DFT results

BaSrPt2 (P-6m2) / r²SCAN / maximum ρλ over the transport axes 108 ×10⁻¹⁶ Ω m²
La2Pd2Ag3 (C2/m) / r²SCAN / ε1 at 633 nm -1.4 / imaginary part of the dielectric constant at a wavelength of 633 nm 13
Ti6GaSn2 (P-62m) / r²SCAN / formation energy from the elements -0.4 eV/atom
HoAu3Al7(10-10) surface (R-3c) / GGA-PBEsol / WF 4.2 eV
Rh3Co2Ru2Ti (Pmm2) / MS0 / mean density of states in a window of roughly ±0.4 eV centred on EF 0.906 states/eV per atom / near-EF spin polarization -2.20 % / largest local magnetic moment (spin contribution) 1.873 Bohr magnetons
Y4Ge2N (I4/mmm) / r²SCAN / colour parameter L* 72 / CIELAB red-green coordinate a* -5 / b* 10 / C* (CIELAB color) 11
h-boron nitride / GW (G₀W₀@HSE06) / theoretical band gap Eg 6.5 eV; vs observed: band gap = 5.8 eV (hexagonal, 298 K)
Hf2ZrC3 (I4/mmm) / PET-OMAD-S (machine-learned potential) / formation energy from the elements -1.0 eV/atom
Ti4ZnCd (Pmmn) / GGA-PBEsol / density 6.156 g cm⁻³ / average nearest-neighbor distance 2.742 Å / a-axis length 2.785 Å / b-axis lattice constant 12.88 Å / unit-cell edge length c 5.554 Å / average distance from the Zn site to its 12 nearest neighbors 2.898 Å
Gd3GaS6 (Cmc2_1) / r²SCAN / cell volume per atom 24 Å3/atom
RhO(SO4) (C2/c) / r²SCAN (remark: has imaginary modes) / lowest phonon frequency ω_min (imaginary shown as negative) -286 1/cm
Cs2RbFe(CN)6(1 0 -1) surface (P2_1/c), N termination above C, N and N / r²SCAN / outward relaxation of surface N atoms relative to the slab center -0.28 Å
Sr3MnN3 (Cmcm), at 300 K / r²SCAN / percentage ratio of third-order to harmonic forces under classical thermal sampling 16 / Γ_4ph as a percentage of Γ_total for heat-carrying phonons 9 / tunnelling contribution as a percentage of thermal conductivity 5
C6H8AgBF4N4 (P-1) / r2SCAN+rVV10 / energy separation ΔE to the next valence band 0.23 eV
TbCrGeO5 (Pbam) / r2SCAN+U (remark: 4f levels left out) / theoretical smallest direct gap 3.48 eV
MgCr4Se8 (F-43m), at 600 K / r²SCAN / percentage ratio of third-order to harmonic forces under classical thermal sampling 29 / Γ_4ph as a percentage of Γ_total for heat-carrying phonons 16 / tunnelling contribution as a percentage of thermal conductivity 10